First-principles data

We ran PBE+rVV10L on AlN (Fm-3m) and found that its cell volume (8 atoms) is 67.09 Å³. We ran GFN1-xTB (tight binding) on Ge₃C (P2₁/m) and found that its cell volume is 148.5 Å³ and its number of formula units Z is 2. When Pb2CGe (P3m1) is calculated with PBE, the cell volume (Z = 2) is 211.5 Å³. We ran r2SCAN+U on CaCo₄O₈ (C2/m) and found that its cell volume is 298.7 Å³, its number of atoms in the cell is 26 and its volume per atom is 11.49 Å³.